Calculated properties

compound & symmetry & theory & remark & result \\
\hline
CaRbAs & P6$_3$/mmc & r²SCAN & - & net moment 0.00 μB/formula unit \\
vanadium diselenide (VSe$_2$) & R3m & HSE06+D3(BJ) & other calculations of this phase find no net moment & net moment per formula unit 1.00 μB \\